First-principles data

Task: estimate the DFT (r2SCAN) result for SrAl2C2 (strontium aluminum carbide) (P-3m1).
Answer: total (electronic + ionic) dielectric constant 19.3

Q: What does r2SCAN+U give for CrMnLaSr3O8 (Amm2)?
A: The elastic stiffness constant C44 is 77.9 GPa, the elastic stiffness constant C55 is 77.9 GPa and the elastic stiffness constant C66 is 103 GPa.

Q: What does DFT (r2SCAN) give for V3CrRu4 intermetallic (Im-3m)?
A: The E_f is -0.23 eV per atom.

Task: estimate the DFT (r2SCAN) result for Mn2AlHf2N5 (manganese aluminum hafnium nitride) (R3m).
Answer: net magnetization 0.00 μB/atom